P4ON6 (space group #5) was studied in r2SCAN+rVV10, where its volume of the unit cell (Z = 2) equals 271.0 Å³. SnTa(PO4)3 (space group #161) was studied in r2SCAN, where its volume of the unit cell (hexagonal axes, Z = 6) equals 1464 Å³. Hf3TaP4 (space group #156) was studied in HSE06, where its volume of the unit cell (8 atoms) equals 139.0 Å³. Sc2Cd (space group P63/mmc) was studied in r2SCAN-L, where its volume of the unit cell (Z = 2) equals 136.4 Å³. Within r2SCAN+D3(BJ), ordered Sb2S0.5Te2.5 (space group #12) is found to have a volume of the unit cell of 627.4 Å³ and a number of atoms in the cell of 20. Within r2SCAN+rVV10, low-pressure Mg3BN3 is found to have a volume of the unit cell of 172.2 Å³, a number of formula units Z of 2 and a volume per atom of 12.30 Å³. Hg3ZnS3Se (space group P3m1) was studied in Stillinger-Weber (force field), where its volume of the unit cell equals 194.5 Å³, its number of atoms in the cell equals 8 and its volume per atom equals 24.31 Å³. Within r2SCAN, CrMoAs2 (space group #26) is found to have a volume of the unit cell of 120.7 Å³ and a number of atoms in the cell of 8. Within r2SCAN, Pt8Al2Si (space group #12) is found to have a volume of the unit cell of 333.3 Å³ and a number of atoms in the cell of 22. Within r2SCAN+U, NaBaVO4 (space group P3) is found to have a volume of the unit cell of 864.6 Å³ and a number of atoms in the cell of 56. GeZr3O8 (space group #47) was studied in r2SCAN, where its volume of the unit cell equals 126.3 Å³ and its number of atoms in the cell equals 12. rhombohedral Pb2ScTaO6 was studied in r2SCAN, where its volume of the unit cell (hexagonal axes, 30 atoms) equals 408.0 Å³. Within r2SCAN, Be2GeO4 (space group #148) is found to have a volume of the unit cell (hexagonal axes, Z = 18) of 1188 Å³ and a volume per atom of 9.430 Å³. Within SevenNet-0 (machine-learned potential), scheelite-type CaMoO4 is found to have a volume of the unit cell of 325.3 Å³ and a number of formula units Z of 4. Within r2SCAN, Mo2Zn9Al3 (space group #164) is found to have a volume of the unit cell (14 atoms) of 221.9 Å³. Within r2SCAN, Sr2PbTiO6 (space group #123) is found to have a volume of the unit cell of 136.0 Å³ and a number of formula units Z of 1.